| compound | space group | case | method | remark | result | experiment |
|---|---|---|---|---|---|---|
| copper antimony diselenide (CuSbSe2) | No. 8 | - | r2SCAN+rVV10 | - | energy above hull 115 meV/atom; cohesive energy 3.21 eV/atom; states at Fermi level 0.10 per eV per atom; unenhanced Sommerfeld coefficient 0.96 mJ/(mol K²); density 5.41 g/cm³; formation energy with spin-orbit coupling -0.127 eV/atom | CuSbSe2 (Pnma): formation enthalpy -98.5 kJ/mol, or -0.255 eV/atom (298 K, EMF) |
| Sc4AgZn2Ga | No. 166 | - | r2SCAN meta-GGA | - | energy above hull 17 meV/atom; cohesive energy 3.54 eV/atom; states at Fermi level 0.67 per eV per atom; unenhanced Sommerfeld coefficient 12.56 mJ/(mol K²); density 5.36 g/cm³ | - |
| CsCl-type CoGa | - | at 9 GPa | r2SCAN meta-GGA | - | mean linear thermal expansion coefficient at 300 K 9.117 10⁻⁶/K; mean Grüneisen parameter at 300 K 1.917; heat capacity at constant pressure at 300 K 46.86 J/(mol K); entropy at 298.15 K 53.24 J/(mol K) | - |
| Cu4WO5 | No. 8 | - | PET-MAD, harmonic, on a structure that the potential relaxed and DFT didn't | - | ratio of the lowest phonon gap's upper edge to its lower (1 if there is no gap) by a learned potential 1.21; zero-point energy by a learned potential 59.6 meV per atom; vibrational entropy at 298 K by a learned potential 260 J/(mol K) | - |
| CaAgNi4 | No. 119 | - | PBEsol+DMFT | - | electronic heat capacity coefficient γ 23.976 mJ/(mol K²) | - |
| Y6NiIn2 | P-62m | - | r2SCAN meta-GGA | - | energy above hull 16 meV/atom; cohesive energy 4.22 eV/atom; states at Fermi level 0.72 per eV per atom; unenhanced Sommerfeld coefficient 15.30 mJ/(mol K²); density 5.46 g/cm³ | - |
| Ba2VS4 | I4/mmm | (100) surface, 11.5 Å film | PBEsol+DMFT | - | electronic heat capacity coefficient γ 30.254 mJ/(mol K²) | - |
| TaPdGe | P63mc | - | PBEsol+DMFT | - | electronic heat capacity coefficient γ 4.041 mJ/(mol K²) | - |
| ScNbB3 | Cmcm | - | r2SCAN meta-GGA | - | energy above hull 26 meV/atom; cohesive energy 6.67 eV/atom; states at Fermi level 0.29 per eV per atom; unenhanced Sommerfeld coefficient 3.40 mJ/(mol K²); density 5.38 g/cm³ | - |
| ullmannite-type IrSbSe | - | - | DFT (PBEsol) | - | lowest optical phonon at the zone centre (negative if imaginary) 99.18 cm⁻¹; mean linear thermal expansion coefficient at 300 K 6.407 10⁻⁶/K; mean Grüneisen parameter at 300 K 1.470; heat capacity at constant pressure at 300 K 70.95 J/(mol K); entropy at 298.15 K 95.43 J/(mol K) | - |
| CsAuPb2 | No. 63 | - | r2SCAN meta-GGA | - | energy above hull 0.0 meV/atom; cohesive energy 2.75 eV/atom; states at Fermi level 0.25 per eV per atom; unenhanced Sommerfeld coefficient 2.40 mJ/(mol K²); density 8.81 g/cm³; formation energy with spin-orbit coupling -0.312 eV/atom | - |
| W4Ni3 | P6/mmm | - | PBEsol+DMFT | - | electronic heat capacity coefficient γ 23.744 mJ/(mol K²) | - |
| BaLa5Bi6 | No. 12 | - | r2SCAN+rVV10 | - | energy above hull 47 meV/atom; cohesive energy 4.45 eV/atom; states at Fermi level 0.44 per eV per atom; unenhanced Sommerfeld coefficient 12.4 mJ/(mol K²); density 7.68 g/cm³; formation energy with spin-orbit coupling -1.243 eV/atom | - |
| Sr2Pd4Sn3Sb | No. 115 | - | r2SCAN meta-GGA | - | energy above hull 25 meV/atom; cohesive energy 3.99 eV/atom; states at Fermi level 0.45 per eV per atom; unenhanced Sommerfeld coefficient 10.5 mJ/(mol K²); density 7.64 g/cm³; formation energy with spin-orbit coupling -0.751 eV/atom | - |
| strontium gallium tantalate (Sr2GaTaO6) | No. 87 | - | r2SCAN, harmonic, at constant volume | - | harmonic heat capacity at 298 K by r2SCAN 199 J/(mol K) | - |
| CaY2ZrO6 | No. 146 | - | r2SCAN meta-GGA | - | vibrational entropy (50 K) 10 J/(mol K); vibrational entropy (100 K) 43 J/(mol K); vibrational entropy (200 K) 126 J/(mol K); vibrational entropy (298 K) 198 J/(mol K); vibrational entropy (600 K) 352 J/(mol K); vibrational entropy (1000 K) 475 J/(mol K) | - |
| non-crystalline AlLiSiOx (Al:Li:Si = 48:35:17) | - | - | r2SCAN+rVV10 | a learned potential made the glass | vibrational entropy at 300 K 1.74 k_B per atom; zero-point energy 89.7 meV/atom | - |
| VTiCN | R3m | at 2.5 GPa | PBEsol+DMFT | - | electronic heat capacity coefficient γ 4.836 mJ/(mol K²) | - |
| Ca2Al3 | No. 43 | - | r2SCAN meta-GGA | - | energy above hull 55 meV/atom; cohesive energy 3.27 eV/atom; states at Fermi level 0.46 per eV per atom; unenhanced Sommerfeld coefficient 5.45 mJ/(mol K²); density 2.19 g/cm³ | - |
| non-crystalline SrTaZrOx (Sr:Ta:Zr = 39:31:30) | - | - | r2SCAN+rVV10 | a learned potential made the glass | vibrational entropy at 300 K 2.68 k_B per atom; zero-point energy 63.4 meV/atom | - |
| VTi2 | Fd-3m | - | PBEsol+DMFT | - | electronic heat capacity coefficient γ 39.75 mJ/(mol K²) | - |
| potassium strontium vanadate (KSrVO4) | No. 19 | - | r2SCAN meta-GGA | - | vibrational entropy (50 K) 14.0 J/(mol K); vibrational entropy (100 K) 51.8 J/(mol K); vibrational entropy (200 K) 119.7 J/(mol K); vibrational entropy (298 K) 170.8 J/(mol K); vibrational entropy (600 K) 276.5 J/(mol K); vibrational entropy (1000 K) 361.2 J/(mol K) | - |
| TiAu2 | No. 139 | (1 0 1) facet, 12.7 Å film | PBEsol+DMFT | - | electronic heat capacity coefficient γ 17.643 mJ/(mol K²) | - |
| Sc4Bi3Se | P4/mmm | element: Se | r2SCAN+rVV10, harmonic, at constant volume | - | harmonic heat capacity at 298 K by r2SCAN 191.2 J/(mol K) | - |
| KSr2Nb3O9 | No. 164 | - | r2SCAN meta-GGA | - | energy above hull 0.0 meV/atom; cohesive energy 6.31 eV/atom; states at Fermi level 0.21 per eV per atom; unenhanced Sommerfeld coefficient 7.2 mJ/(mol K²); density 5.42 g/cm³ | - |
| Ag2TeSeS2 | No. 9 | - | r2SCAN+rVV10 | - | isochoric heat capacity (50 K) 68.4 J/(mol K); isochoric heat capacity (100 K) 106.8 J/(mol K); isochoric heat capacity (200 K) 134.4 J/(mol K); isochoric heat capacity (298 K) 142.2 J/(mol K); isochoric heat capacity (600 K) 147.6 J/(mol K); isochoric heat capacity (1000 K) 148.8 J/(mol K) | - |
| CoAlSi | F-43m | - | r2SCAN, harmonic | - | ratio of the lowest phonon gap's upper edge to its lower (1 if there is no gap) by r2SCAN 1; zero-point energy by r2SCAN 46.6 meV per atom; vibrational entropy at 298 K by r2SCAN 71.7 J/(mol K) | - |
| MoRuCoAl | No. 47 | - | PBEsol+DMFT | - | electronic heat capacity coefficient γ 31.812 mJ/(mol K²) | - |
| La2IrSn | No. 11 | - | r2SCAN meta-GGA | - | energy above hull 49 meV/atom; cohesive energy 5.39 eV/atom; states at Fermi level 0.74 per eV per atom; unenhanced Sommerfeld coefficient 6.96 mJ/(mol K²); density 8.46 g/cm³; formation energy with spin-orbit coupling -0.819 eV/atom | - |
| Y8FeIn3 | No. 186 | - | r2SCAN meta-GGA | - | energy above hull 4 meV/atom; cohesive energy 4.10 eV/atom; states at Fermi level 0.32 per eV per atom; unenhanced Sommerfeld coefficient 9.1 mJ/(mol K²); density 5.54 g/cm³ | - |
| MgHfO3 | R3c | - | r2SCAN, quasi-harmonic to first order, at constant pressure, with the electrons' part, if any | - | heat capacity at constant pressure at 300 K by r2SCAN 96.0 J/(mol K) | - |
| Ca2AgSn | No. 225 | - | r2SCAN meta-GGA | - | lowest optical phonon at the zone centre (negative if imaginary) 52.44 cm⁻¹; mean linear thermal expansion coefficient at 300 K 19.13 10⁻⁶/K; mean Grüneisen parameter at 300 K 1.640; heat capacity at constant pressure at 300 K 100.52 J/(mol K); entropy at 298.15 K 180.04 J/(mol K) | - |